{"compound": "LaPtIn2", "space_group": "Cmcm, orthorhombic", "method": "r²SCAN", "unscreened plasma frequency [eV]": 3.42, "RMS Fermi velocity [×10⁵ m/s]": 3.92, "ρ·λ [×10⁻¹⁶ Ω m²]": 18.8, "ωp,min [eV]": 3.11, "Drude plasma energy (maximum over directions) [eV]": 3.90, "ρ0λ along the best axis [×10⁻¹⁶ Ω m²]": 15.4}
{"compound": "La3Rh4Si4", "space_group": "I-43m, cubic", "method": "r²SCAN", "unscreened plasma frequency [eV]": 2.11, "RMS Fermi velocity [×10⁵ m/s]": 1.96, "ρ·λ [×10⁻¹⁶ Ω m²]": 23.7}
{"compound": "Ti7In3", "space_group": "C2/m, monoclinic", "method": "r²SCAN", "unscreened plasma frequency [eV]": 1.58, "RMS Fermi velocity [×10⁵ m/s]": 1.74, "ρ·λ [×10⁻¹⁶ Ω m²]": 35.8, "ωp,min [eV]": 1.36, "Drude plasma energy (maximum over directions) [eV]": 1.77, "ρ0λ along the best axis [×10⁻¹⁶ Ω m²]": 29.1}
{"compound": "Sc4AgAu3", "space_group": "R-3m, rhombohedral", "method": "r²SCAN", "unscreened plasma frequency [eV]": 4.70, "RMS Fermi velocity [×10⁵ m/s]": 5.16, "ρ·λ [×10⁻¹⁶ Ω m²]": 11.9, "ωp,min [eV]": 4.49, "Drude plasma energy (maximum over directions) [eV]": 4.80, "ρ0λ along the best axis [×10⁻¹⁶ Ω m²]": 11.5}
{"compound": "LaYPdCu", "space_group": "F-43m, cubic", "method": "r²SCAN", "unscreened plasma frequency [eV]": 4.70, "RMS Fermi velocity [×10⁵ m/s]": 5.03, "ρ·λ [×10⁻¹⁶ Ω m²]": 11.9}
{"compound": "In5Ga2Sn", "space_group": "P-1, triclinic", "method": "r²SCAN", "unscreened plasma frequency [eV]": 7.62, "RMS Fermi velocity [×10⁵ m/s]": 11.7, "ρ·λ [×10⁻¹⁶ Ω m²]": 10.4, "ωp,min [eV]": 7.04, "Drude plasma energy (maximum over directions) [eV]": 7.97, "ρ0λ along the best axis [×10⁻¹⁶ Ω m²]": 9.57}
{"compound": "MgCu6Ga6", "space_group": "Immm, orthorhombic", "method": "r²SCAN", "unscreened plasma frequency [eV]": 5.56, "RMS Fermi velocity [×10⁵ m/s]": 7.50, "ρ·λ [×10⁻¹⁶ Ω m²]": 12.6, "ωp,min [eV]": 5.36, "Drude plasma energy (maximum over directions) [eV]": 5.70, "ρ0λ along the best axis [×10⁻¹⁶ Ω m²]": 11.9}
{"compound": "W3Mo13", "space_group": "Amm2, orthorhombic", "method": "r²SCAN", "unscreened plasma frequency [eV]": 7.19, "RMS Fermi velocity [×10⁵ m/s]": 7.85, "ρ·λ [×10⁻¹⁶ Ω m²]": 8.34, "ωp,min [eV]": 7.18, "Drude plasma energy (maximum over directions) [eV]": 7.20, "ρ0λ along the best axis [×10⁻¹⁶ Ω m²]": 8.28}
{"compound": "La5In3S", "space_group": "P-1", "method": "r²SCAN", "unscreened plasma frequency [eV]": 1.47, "RMS Fermi velocity [×10⁵ m/s]": 1.77, "ρ·λ [×10⁻¹⁶ Ω m²]": 43.5, "ωp,min [eV]": 1.39, "Drude plasma energy (maximum over directions) [eV]": 1.58, "ρ0λ along the best axis [×10⁻¹⁶ Ω m²]": 38.4}
{"compound": "Sr2PtIrN2", "space_group": "Pmmm, orthorhombic", "method": "r²SCAN", "unscreened plasma frequency [eV]": 5.17, "RMS Fermi velocity [×10⁵ m/s]": 8.20, "ρ·λ [×10⁻¹⁶ Ω m²]": 15.5, "ωp,min [eV]": 1.39, "Drude plasma energy (maximum over directions) [eV]": 6.50, "ρ0λ along the best axis [×10⁻¹⁶ Ω m²]": 10.7}
{"compound": "MgIrZnSi", "space_group": "P6_3mc, hexagonal", "method": "r²SCAN", "unscreened plasma frequency [eV]": 5.51, "RMS Fermi velocity [×10⁵ m/s]": 10.5, "ρ·λ [×10⁻¹⁶ Ω m²]": 17.7, "ωp,min [eV]": 1.87, "Drude plasma energy (maximum over directions) [eV]": 6.62, "ρ0λ along the best axis [×10⁻¹⁶ Ω m²]": 12.3}
{"compound": "Cr3Si-type V3Pt", "method": "r²SCAN", "unscreened plasma frequency [eV]": 2.67, "RMS Fermi velocity [×10⁵ m/s]": 1.89, "ρ·λ [×10⁻¹⁶ Ω m²]": 14.3}
{"compound": "Sc3Ir2Au", "space_group": "P4/mmm", "method": "r²SCAN", "unscreened plasma frequency [eV]": 4.79, "RMS Fermi velocity [×10⁵ m/s]": 6.46, "ρ·λ [×10⁻¹⁶ Ω m²]": 14.6, "ωp,min [eV]": 4.12, "Drude plasma energy (maximum over directions) [eV]": 5.90, "ρ0λ along the best axis [×10⁻¹⁶ Ω m²]": 9.69}
{"compound": "Ba2PtAu", "space_group": "Fm-3m, cubic", "method": "r²SCAN", "unscreened plasma frequency [eV]": 4.70, "RMS Fermi velocity [×10⁵ m/s]": 7.35, "ρ·λ [×10⁻¹⁶ Ω m²]": 17.1}
{"compound": "Ti6Ni5Ru", "space_group": "C2/m, monoclinic", "method": "r²SCAN", "unscreened plasma frequency [eV]": 2.67, "RMS Fermi velocity [×10⁵ m/s]": 2.26, "ρ·λ [×10⁻¹⁶ Ω m²]": 16.7, "ωp,min [eV]": 1.98, "Drude plasma energy (maximum over directions) [eV]": 3.32, "ρ0λ along the best axis [×10⁻¹⁶ Ω m²]": 11.5}
{"compound": "Ca2IrInC", "space_group": "P4/mmm", "method": "r²SCAN", "unscreened plasma frequency [eV]": 4.22, "RMS Fermi velocity [×10⁵ m/s]": 7.70, "ρ·λ [×10⁻¹⁶ Ω m²]": 21.6, "ωp,min [eV]": 3.87, "Drude plasma energy (maximum over directions) [eV]": 4.38, "ρ0λ along the best axis [×10⁻¹⁶ Ω m²]": 20.4}
{"compound": "YbSe4Br6", "space_group": "P-1, triclinic", "method": "r²SCAN+rVV10", "unscreened plasma frequency [eV]": 0.53, "RMS Fermi velocity [×10⁵ m/s]": 0.84, "ρ·λ [×10⁻¹⁶ Ω m²]": 168, "ωp,min [eV]": 0.25, "Drude plasma energy (maximum over directions) [eV]": 0.79, "ρ0λ along the best axis [×10⁻¹⁶ Ω m²]": 82.8}
{"compound": "HfMoMn", "space_group": "Imma, orthorhombic", "method": "r²SCAN", "unscreened plasma frequency [eV]": 3.15, "RMS Fermi velocity [×10⁵ m/s]": 3.22, "ρ·λ [×10⁻¹⁶ Ω m²]": 16.8, "ωp,min [eV]": 2.17, "Drude plasma energy (maximum over directions) [eV]": 3.68, "ρ0λ along the best axis [×10⁻¹⁶ Ω m²]": 12.5}
{"compound": "CaLaPt", "space_group": "P4/mmm", "method": "r²SCAN", "unscreened plasma frequency [eV]": 3.66, "RMS Fermi velocity [×10⁵ m/s]": 4.95, "ρ·λ [×10⁻¹⁶ Ω m²]": 20.0, "ωp,min [eV]": 2.67, "Drude plasma energy (maximum over directions) [eV]": 4.07, "ρ0λ along the best axis [×10⁻¹⁶ Ω m²]": 16.5}
{"compound": "MnSn", "space_group": "P6/mmm, hexagonal", "method": "r²SCAN", "unscreened plasma frequency [eV]": 2.43, "RMS Fermi velocity [×10⁵ m/s]": 3.27, "ρ·λ [×10⁻¹⁶ Ω m²]": 30.4, "ωp,min [eV]": 2.19, "Drude plasma energy (maximum over directions) [eV]": 2.86, "ρ0λ along the best axis [×10⁻¹⁶ Ω m²]": 25.8}
{"compound": "Co13Pt3", "space_group": "P-6m2, hexagonal", "method": "r²SCAN", "unscreened plasma frequency [eV]": 5.34, "RMS Fermi velocity [×10⁵ m/s]": 3.95, "ρ·λ [×10⁻¹⁶ Ω m²]": 10.4, "ωp,min [eV]": 5.27, "Drude plasma energy (maximum over directions) [eV]": 5.47, "ρ0λ along the best axis [×10⁻¹⁶ Ω m²]": 10.2}
{"compound": "MnAuSn2", "space_group": "P-3m1, trigonal", "method": "r²SCAN", "unscreened plasma frequency [eV]": 4.99, "RMS Fermi velocity [×10⁵ m/s]": 7.54, "ρ·λ [×10⁻¹⁶ Ω m²]": 15.9, "ωp,min [eV]": 4.12, "Drude plasma energy (maximum over directions) [eV]": 5.37, "ρ0λ along the best axis [×10⁻¹⁶ Ω m²]": 13.9}
{"compound": "La3InGe", "space_group": "Fmmm, orthorhombic", "method": "r²SCAN", "unscreened plasma frequency [eV]": 2.25, "RMS Fermi velocity [×10⁵ m/s]": 2.95, "ρ·λ [×10⁻¹⁶ Ω m²]": 31.9, "ωp,min [eV]": 1.68, "Drude plasma energy (maximum over directions) [eV]": 3.01, "ρ0λ along the best axis [×10⁻¹⁶ Ω m²]": 20.8}
{"compound": "Ti3Nb4Mo2", "space_group": "C2/m", "method": "r²SCAN", "unscreened plasma frequency [eV]": 4.27, "RMS Fermi velocity [×10⁵ m/s]": 3.29, "ρ·λ [×10⁻¹⁶ Ω m²]": 9.48, "ωp,min [eV]": 3.17, "Drude plasma energy (maximum over directions) [eV]": 5.44, "ρ0λ along the best axis [×10⁻¹⁶ Ω m²]": 5.82}